Ba3CrN3 (space group P63/m), (0001) face, Ba3CrN3 termination above Ba3CrN3 by r²SCAN -> mean tensile surface stress (τ11 + τ22)/2 0.7 N/m
Ga7Pd3 (space group Im-3m), (111) face, Ga termination above Pd3Ga3 by r²SCAN -> mean tensile surface stress (τ11 + τ22)/2 -0.3 N/m